Simulation summary

With DFT-r2SCAN, we obtain for Mg2Pd3Au3 (space group Pmmm) a reflectivity (450 nm) of 58 %, a reflectivity (550 nm) of 62 %, a reflectivity (633 nm) of 65 % and a reflectivity (650 nm) of 66 %.

Calculations on Mo2RhIr (space group Pmm2) with DFT-r2SCAN yield a reflectivity (450 nm) of 63 %, a reflectivity (550 nm) of 60 %, a reflectivity (633 nm) of 56 % and a reflectivity (650 nm) of 56 %.

With DFT-r2SCAN, we obtain for SrAuZn2Ge (space group I4mm) a reflectivity (450 nm) of 56 %, a reflectivity (550 nm) of 51 %, a reflectivity (633 nm) of 47 % and a reflectivity (650 nm) of 47 %.

Calculations on Ca3Zn4P2 (space group #189) with DFT-r2SCAN yield a reflectivity (450 nm) of 50 %, a reflectivity (550 nm) of 49 %, a reflectivity (633 nm) of 55 % and a reflectivity (650 nm) of 55 %.

Calculations on LaY3Mg2 (space group #123) with DFT-r2SCAN yield a reflectivity (450 nm) of 60 %, a reflectivity (550 nm) of 58 %, a reflectivity (633 nm) of 57 % and a reflectivity (650 nm) of 57 %.

With DFT-r2SCAN, we obtain for Ti2Pd3In (space group #164) a reflectivity (450 nm) of 41 %, a reflectivity (550 nm) of 43 %, a reflectivity (633 nm) of 46 % and a reflectivity (650 nm) of 47 %.

Calculations on Chevrel phase CaMo6S8 with DFT-r2SCAN yield a reflectivity (450 nm) of 38 %, a reflectivity (550 nm) of 47 %, a reflectivity (633 nm) of 42 % and a reflectivity (650 nm) of 41 %.

With DFT-r2SCAN, we obtain for Ba4MnPa3O12 (space group #229) a reflectivity (450 nm) of 14 %, a reflectivity (550 nm) of 14 %, a reflectivity (633 nm) of 13 % and a reflectivity (650 nm) of 13 %.

With DFT-r2SCAN, we obtain for A15 Ti3Hg a reflectivity (450 nm) of 51 %, a reflectivity (550 nm) of 62 %, a reflectivity (633 nm) of 64 % and a reflectivity (650 nm) of 64 %.

With DFT-r2SCAN, we obtain for Mg3AuSn (space group #51) a reflectivity (450 nm) of 76 %, a reflectivity (550 nm) of 74 %, a reflectivity (633 nm) of 72 % and a reflectivity (650 nm) of 71 %.

Calculations on Fe5Co3 (space group P4/mmm) with DFT-r2SCAN yield a reflectivity (450 nm) of 53 %, a reflectivity (550 nm) of 52 %, a reflectivity (633 nm) of 54 % and a reflectivity (650 nm) of 54 %.

Calculations on Y4Ir3Ge (space group #25) with DFT-r2SCAN yield a reflectivity (450 nm) of 57 %, a reflectivity (550 nm) of 56 %, a reflectivity (633 nm) of 59 % and a reflectivity (650 nm) of 59 %.

Calculations on Li13Si4 (space group #55) with DFT-r2SCAN yield a reflectivity (450 nm) of 42 %, a reflectivity (550 nm) of 43 %, a reflectivity (633 nm) of 37 % and a reflectivity (650 nm) of 37 %.

Calculations on BaZn (space group Pm-3m) with DFT-r2SCAN yield a reflectivity (450 nm) of 69 %, a reflectivity (550 nm) of 60 %, a reflectivity (633 nm) of 52 % and a reflectivity (650 nm) of 50 %.

Calculations on ScAu2Zn2Ga2 (space group #166) with DFT-r2SCAN yield a reflectivity (450 nm) of 49 %, a reflectivity (550 nm) of 50 %, a reflectivity (633 nm) of 57 % and a reflectivity (650 nm) of 58 %.

Calculations on SrAg2Si2 (space group #139) with DFT-r2SCAN yield a reflectivity (450 nm) of 40 %, a reflectivity (550 nm) of 38 %, a reflectivity (633 nm) of 34 % and a reflectivity (650 nm) of 36 %.

With r2SCAN+rVV10, we obtain for La4YSb5 (space group I4/m) a reflectivity (450 nm) of 38 %, a reflectivity (550 nm) of 37 %, a reflectivity (633 nm) of 36 % and a reflectivity (650 nm) of 36 %.

With DFT-r2SCAN, we obtain for Ta2GaC (space group #166) a reflectivity (450 nm) of 45 %, a reflectivity (550 nm) of 48 %, a reflectivity (633 nm) of 47 % and a reflectivity (650 nm) of 47 %.

Calculations on LaMgCuGe2 (space group #119) with DFT-r2SCAN yield a reflectivity (450 nm) of 51 %, a reflectivity (550 nm) of 53 %, a reflectivity (633 nm) of 48 % and a reflectivity (650 nm) of 48 %.

With DFT-r2SCAN, we obtain for Ca3Ni3Zn8 (space group Immm) a reflectivity (450 nm) of 61 %, a reflectivity (550 nm) of 65 %, a reflectivity (633 nm) of 67 % and a reflectivity (650 nm) of 67 %.

Calculations on Ag3F4 (space group I4/mmm) with DFT-r2SCAN yield a reflectivity (450 nm) of 6 %, a reflectivity (550 nm) of 2 %, a reflectivity (633 nm) of 0.0 % and a reflectivity (650 nm) of 1 %.

With DFT-r2SCAN, we obtain for LaRh2IrAl4 (space group #166) a reflectivity (450 nm) of 48 %, a reflectivity (550 nm) of 48 %, a reflectivity (633 nm) of 44 % and a reflectivity (650 nm) of 44 %.

With DFT-r2SCAN, we obtain for LaZn4 (space group Cmcm) a reflectivity (450 nm) of 58 %, a reflectivity (550 nm) of 56 %, a reflectivity (633 nm) of 58 % and a reflectivity (650 nm) of 58 %.

Calculations on InGa2Sn3 (space group #224) with DFT-r2SCAN yield a reflectivity (450 nm) of 72 %, a reflectivity (550 nm) of 75 %, a reflectivity (633 nm) of 80 % and a reflectivity (650 nm) of 80 %.